Computed values

Compound; Symmetry; Case; Functional; Remark; Result
Cr3Se8Sn2; C2/m, #12; V_Cr^0 (site 1 of 2), 26-atom cell; hybrid DFT (HSE06); -; "cell spin magnetic moment 13.7 μB; largest on-site spin moment 3.248 μB"
Cu2Li2O6Te; C2/m, #12; Xe_i^0, 33-atom cell; r²SCAN+D3(BJ)-ATM; -; "cell spin magnetic moment 0.000 μB; largest on-site spin moment 0.643 μB"
Ga2O5Si; Cmcm, #63; Ni_Ga, 12.5% Ni; DFT (PBEsol); -; "cell spin magnetic moment 1 μB; largest on-site spin moment 0.700 μB"
zinc metasilicate (ZnSiO3); Ibam, #72; Nb_Zn, 12.5% Nb; hybrid DFT (HSE06); doubtful; cell spin magnetic moment 3 μB
Cs2S2Se; Cmc21, #36; V_Cs^0 (site 1 of 2), 40-atom cell; DFT (r2SCAN); -; "cell spin magnetic moment 1 μB; largest on-site spin moment 0.097 μB"